Simulation summary

Q: What does DFT-PBE give for B11 ZrAg (space group P4/nmm)?
A: The unit cell volume (4 atoms) is 81.16 Å³.

Task: estimate the DFT-PBEsol result for cubic CaF2.
Answer: unit cell volume 159.8 Å³, number of formula units Z 4 and volume per atom 13.32 Å³

Q: What does DFT-PBEsol give for AuKS2 (space group Cmcm, No. 63)?
A: The unit cell volume is 494.5 Å³ and the number of atoms in the cell is 16.

Q: What does DFT-PBEsol give for NbTaSb2O10 (space group Amm2, No. 38)?
A: The unit cell volume is 473.1 Å³, the number of formula units Z is 2 and the volume per atom is 16.89 Å³.

Task: estimate the CHGNet 0.3.0+D3(BJ) (machine-learned potential) result for MoSSe (space group P63mc).
Answer: unit cell volume 110.4 Å³ and number of formula units Z 2

Task: estimate the DFT-PBEsol result for SnSeN2S (space group I-4m2, No. 119).
Answer: unit cell volume 154.1 Å³, number of formula units Z 2 and volume per atom 15.41 Å³

Q: What does PET-OMAD-S (machine-learned potential) give for wurtzite GaN (space group P63mc, No. 186)?
A: The unit cell volume (4 atoms) is 45.52 Å³.

Task: estimate the DFT-r2SCAN result for Heusler Pd2LiGe.
Answer: unit cell volume 218.7 Å³ and number of atoms in the cell 16

Task: estimate the DFT-r2SCAN result for ZrLaSbO6 (space group P-31c, No. 163).
Answer: unit cell volume (18 atoms) 261.4 Å³

Q: What does DFT-r2SCAN give for Ag5Au6 (space group C2/m)?
A: The unit cell volume (Z = 2) is 397.1 Å³.

Task: estimate the DFT-r2SCAN result for ZrAlSe (space group P4/nmm).
Answer: unit cell volume 119.3 Å³ and number of atoms in the cell 6

Task: estimate the r²SCAN+rVV10 result for Tl2KSbI6 (space group R3, No. 146).
Answer: unit cell volume (hexagonal axes) 1342 Å³ and number of formula units Z 3

Q: What does DFT-r2SCAN give for Al4CoBa (space group Pmma, No. 51)?
A: The unit cell volume (12 atoms) is 246.5 Å³.

Task: estimate the mBEEF result for AlIn2BSb4 (space group Amm2, No. 38).
Answer: unit cell volume 461.5 Å³, number of atoms in the cell 16 and volume per atom 28.85 Å³

Task: estimate the DFT-r2SCAN result for Al4Ag3Ni5Ti4 (space group P-43m, No. 215).
Answer: unit cell volume (Z = 1) 223.7 Å³

Q: What does DFT-r2SCAN give for Ru2LaGe2 (space group I4/mmm, No. 139)?
A: The unit cell volume is 188.2 Å³, the number of formula units Z is 2 and the volume per atom is 18.82 Å³.